First-principles data

BaTh(PO4)2 (C2/c) by DFT-r2SCAN => Th NQCC (absolute value) 2272 MHz, maximum thorium nuclear quadrupole resonance (NQR) frequency 671 MHz, Vzz at the P nucleus -0.65 ×10²¹ V/m², (Vxx − Vyy)/Vzz at the P site 0.94
ScTiCu4ZnGa (P4/mmm) by DFT-r2SCAN => Ga NQCC (absolute value) 3.53 MHz, maximum gallium nuclear quadrupole resonance (NQR) frequency 1.76 MHz
CsHoCoSe3 (Cmcm) by r2SCAN+rVV10 => Co NQCC (absolute value) 13.4 MHz, maximum cobalt nuclear quadrupole resonance (NQR) frequency 2.59 MHz
MoNiRhPt (I-4m2) by DFT-r2SCAN => Ni NQCC (absolute value) 12.4 MHz, maximum nickel nuclear quadrupole resonance (NQR) frequency 6.21 MHz, (Vxx − Vyy)/Vzz at the Rh site 0.00
Sc2MnNiGa4 (Amm2) by DFT-r2SCAN => Ni NQCC (absolute value) 13.0 MHz, maximum nickel nuclear quadrupole resonance (NQR) frequency 6.98 MHz
Sr3BiO6 (R-3) by DFT-r2SCAN => O NQCC (absolute value) 3.84 MHz, maximum oxygen nuclear quadrupole resonance (NQR) frequency 1.10 MHz
MgGeBr4 (C2/m) by r2SCAN+rVV10 => Ge NQCC (absolute value) 4.07 MHz, maximum germanium nuclear quadrupole resonance (NQR) frequency 0.679 MHz
PuCdPN (R-3m) by DFT-r2SCAN => N NQCC (absolute value) 1.39 MHz, maximum nitrogen nuclear quadrupole resonance (NQR) frequency 1.04 MHz
ZrNbB3 (Cmcm) by DFT-r2SCAN => Nb NQCC (absolute value) 43.7 MHz, maximum niobium nuclear quadrupole resonance (NQR) frequency 7.28 MHz
PtGeAs (Pbca) by DFT-r2SCAN => As NQCC (absolute value) 41.2 MHz, maximum arsenic nuclear quadrupole resonance (NQR) frequency 23.2 MHz
Na3Mn2CrSe6 (C2/m) by DFT-r2SCAN => Cr NQCC (absolute value) 1.96 MHz, maximum chromium nuclear quadrupole resonance (NQR) frequency 0.979 MHz
LuMo2O7F (P2/c) by DFT-r2SCAN => Mo NQCC (absolute value) 5.97 MHz, maximum molybdenum nuclear quadrupole resonance (NQR) frequency 1.61 MHz, Vzz at the F nucleus 4.06 ×10²¹ V/m², (Vxx − Vyy)/Vzz at the F site 0.03